DFT results

BaMg4Si3 (space group P4/mmm) by r²SCAN with spin–orbit coupling (remark: The undoped crystal's own electrons and holes change the coefficient by 10 μV/K or more up to 10²¹ per cm³ at 300 K, up to 10²¹ at 600 K and up to 10²¹ at 900 K, and the second set's often at heavier doping and lower temperature too. Those values hang on the overlap, and on giving electrons and holes the same relaxation time. r2SCAN can close a real gap. HSE06 gives these bands no gap) => thermoelectric power of the undoped crystal at 300 K with density-of-states scattering -24 μV/K, thermoelectric power of the undoped crystal at 600 K with density-of-states scattering -56 μV/K, thermoelectric power of the undoped crystal at 900 K with density-of-states scattering -57 μV/K
TiTa2Nb6 (space group C2/m) by r²SCAN => elastic modulus c11 222 GPa, elastic modulus c12 146 GPa, elastic modulus c13 154 GPa, elastic modulus c22 221 GPa, elastic modulus c23 151 GPa, elastic modulus c33 214 GPa
CuScTe2 (space group P3m1) by HSE => theoretical smallest valence-to-conduction band separation at the same k-point 1.47 eV, bandgap calculated with spin–orbit coupling (SOC) 0.57 eV, theoretical smallest direct gap including spin–orbit coupling (SOC) 1.20 eV
Ac5Sb4Te (space group Immm) by r²SCAN+rVV10 => theoretical density 7.55 g/cc, formation energy with respect to competing phases 2 meV atom⁻¹, E_coh 4.88 eV per atom, total DOS at the Fermi energy 0.26 per eV per atom
Au2HfGa (space group I4/mmm) by r²SCAN => asymmetry parameter of the electric field gradient at Hf 0.00, Vzz at the Ga nucleus 8.92 ×10²¹ V/m², asymmetry parameter of the electric field gradient at Ga 0.00
Rb2Hg2IrO6 (space group P-1) by r²SCAN => me* 6.10 m_e
La8P3SeS4 (space group R-3m) by r²SCAN+rVV10 => elastic modulus c11 141 GPa, elastic modulus c12 43.8 GPa, elastic modulus c13 61.9 GPa, elastic modulus c33 118 GPa, elastic modulus c44 66.7 GPa, elastic modulus c14 -26.1 GPa
AlGaSe5 (space group I-4) by MACE-MPA-0 (machine-learned potential) => lowest q = 0 optical phonon frequency ν_opt (minus sign if imaginary) -42.14 cm-1